{"compound": "Ba2YCr2F11", "space_group": "P3_2, No. 145", "method": "r2SCAN+U", "bulk/shear modulus ratio": 2.69, "P-wave velocity VP [km/s]": 4.39, "vt [km/s]": 2.19, "average elastic wave velocity vm [km/s]": 2.46, "θD [K]": 299, "minimum lattice contribution to the thermal conductivity [W m-1 K-1]": 0.81}
{"compound": "La6BiAs2S3", "space_group": "C2/m, No. 12", "method": "r2SCAN+rVV10", "remark": "metallic, and in good metals electrons carry most of the heat", "bulk/shear modulus ratio": 1.76, "P-wave velocity VP [km/s]": 4.54, "vt [km/s]": 2.58, "average elastic wave velocity vm [km/s]": 2.87, "θD [K]": 280, "minimum lattice contribution to the thermal conductivity [W m-1 K-1]": 0.58}
{"compound": "Ti2VSbN", "space_group": "Cmcm, No. 63", "method": "r²SCAN", "remark": "metallic, and in good metals electrons carry most of the heat", "bulk/shear modulus ratio": 1.94, "P-wave velocity VP [km/s]": 6.12, "vt [km/s]": 3.38, "average elastic wave velocity vm [km/s]": 3.76, "θD [K]": 459, "minimum lattice contribution to the thermal conductivity [W m-1 K-1]": 1.2}
{"compound": "SmPdP", "space_group": "P6_3/mmc, No. 194", "method": "r²SCAN", "remark": "metallic, and in good metals electrons carry most of the heat", "bulk/shear modulus ratio": 2.32, "P-wave velocity VP [km/s]": 4.83, "vt [km/s]": 2.53, "average elastic wave velocity vm [km/s]": 2.83, "θD [K]": 312, "minimum lattice contribution to the thermal conductivity [W m-1 K-1]": 0.76}
{"compound": "Li3AuO3", "space_group": "P42/mnm", "method": "r²SCAN", "bulk/shear modulus ratio": 2.32, "P-wave velocity VP [km/s]": 4.65, "vt [km/s]": 2.44, "average elastic wave velocity vm [km/s]": 2.72, "θD [K]": 370, "minimum lattice contribution to the thermal conductivity [W m-1 K-1]": 1.1}
{"compound": "kieserite-type CoSO4·H2O", "method": "r2SCAN+U", "bulk/shear modulus ratio": 2.12, "P-wave velocity VP [km/s]": 5.54, "vt [km/s]": 2.98, "average elastic wave velocity vm [km/s]": 3.33, "θD [K]": 462, "minimum lattice contribution to the thermal conductivity [W m-1 K-1]": 1.4}
{"compound": "BaCr2Se4", "space_group": "Pmmn, No. 59", "method": "r2SCAN+rVV10", "bulk/shear modulus ratio": 2.05, "P-wave velocity VP [km/s]": 4.12, "vt [km/s]": 2.24, "average elastic wave velocity vm [km/s]": 2.50, "θD [K]": 252, "minimum lattice contribution to the thermal conductivity [W m-1 K-1]": 0.55}
{"compound": "Ba2Ag5Ga5", "space_group": "Amm2, No. 38", "method": "r²SCAN", "remark": "metallic, and in good metals electrons carry most of the heat", "bulk/shear modulus ratio": 2.21, "P-wave velocity VP [km/s]": 3.54, "vt [km/s]": 1.88, "average elastic wave velocity vm [km/s]": 2.10, "θD [K]": 223, "minimum lattice contribution to the thermal conductivity [W m-1 K-1]": 0.52}
{"compound": "BaCaNi3Ge2", "space_group": "Pmma, No. 51", "method": "r²SCAN", "remark": "metallic, and in good metals electrons carry most of the heat", "bulk/shear modulus ratio": 1.83, "P-wave velocity VP [km/s]": 4.34, "vt [km/s]": 2.44, "average elastic wave velocity vm [km/s]": 2.72, "θD [K]": 298, "minimum lattice contribution to the thermal conductivity [W m-1 K-1]": 0.70}
{"compound": "NbAg2Zn3", "space_group": "P4/mmm, No. 123", "method": "r²SCAN", "remark": "metallic, and in good metals electrons carry most of the heat", "bulk/shear modulus ratio": 2.83, "P-wave velocity VP [km/s]": 4.45, "vt [km/s]": 2.18, "average elastic wave velocity vm [km/s]": 2.45, "θD [K]": 292, "minimum lattice contribution to the thermal conductivity [W m-1 K-1]": 0.78}
{"compound": "CaAgSbTe3", "space_group": "P2_1/m, No. 11", "method": "r2SCAN+rVV10", "bulk/shear modulus ratio": 2.36, "P-wave velocity VP [km/s]": 3.14, "vt [km/s]": 1.63, "average elastic wave velocity vm [km/s]": 1.83, "θD [K]": 175, "minimum lattice contribution to the thermal conductivity [W m-1 K-1]": 0.37}
{"compound": "Zr4PdZn3", "space_group": "P4/mmm, No. 123", "method": "r²SCAN", "remark": "metallic, and in good metals electrons carry most of the heat", "bulk/shear modulus ratio": 3.07, "P-wave velocity VP [km/s]": 4.79, "vt [km/s]": 2.28, "average elastic wave velocity vm [km/s]": 2.57, "θD [K]": 290, "minimum lattice contribution to the thermal conductivity [W m-1 K-1]": 0.75}
{"compound": "Cs2NaUCl6", "space_group": "Fm-3m", "method": "r2SCAN+U", "bulk/shear modulus ratio": 1.85, "P-wave velocity VP [km/s]": 3.06, "vt [km/s]": 1.71, "average elastic wave velocity vm [km/s]": 1.91, "θD [K]": 177, "minimum lattice contribution to the thermal conductivity [W m-1 K-1]": 0.35}
{"compound": "Mo2IrB2", "space_group": "Pnnm", "method": "r²SCAN", "remark": "metallic, and in good metals electrons carry most of the heat", "bulk/shear modulus ratio": 2.09, "P-wave velocity VP [km/s]": 6.66, "vt [km/s]": 3.60, "average elastic wave velocity vm [km/s]": 4.02, "θD [K]": 535, "minimum lattice contribution to the thermal conductivity [W m-1 K-1]": 1.5}
{"compound": "Sr2VO4", "space_group": "P21/c", "method": "r2SCAN+U", "bulk/shear modulus ratio": 2.14, "P-wave velocity VP [km/s]": 5.57, "vt [km/s]": 2.99, "average elastic wave velocity vm [km/s]": 3.34, "θD [K]": 402, "minimum lattice contribution to the thermal conductivity [W m-1 K-1]": 1.1}
{"compound": "SrMgH4", "space_group": "Cmc2_1, No. 36", "method": "r²SCAN", "bulk/shear modulus ratio": 1.40, "P-wave velocity VP [km/s]": 5.52, "vt [km/s]": 3.34, "average elastic wave velocity vm [km/s]": 3.69, "θD [K]": 475, "minimum lattice contribution to the thermal conductivity [W m-1 K-1]": 1.3}